Simulation summary

r2SCAN+rVV10 predicts that GeS2 (P4_2/nmc) has a frequency of the lowest Γ-point optical mode of 35 1/cm, a highest phonon frequency at Γ with the non-analytical term correction of 434 1/cm and a max. principal static dielectric constant ε_s of 7.8.
r2SCAN+U predicts that MgVO3 (Cmcm) has a frequency of the lowest Γ-point optical mode of 93 1/cm.